Computed values

We ran DFT-r2SCAN on NiPdGe (P-62m) and found that its cell volume is 120.3 Å³, its number of formula units Z is 3 and its volume per atom is 13.37 Å³.
We ran vdW-DF3-opt1 on Sn2Se3 (R-3m) and found that its cell volume (hexagonal axes) is 383.2 Å³ and its number of formula units Z is 3.
We ran rigid-ion Morse (force field) on BaTiO3 (C2221) (remark: doubtful) and found that its cell volume is 798.7 Å³ and its number of atoms in the cell is 60.
We ran DFT-r2SCAN on MgCrAs (P4/nmm) and found that its cell volume is 106.0 Å³, its number of formula units Z is 2 and its volume per atom is 17.66 Å³.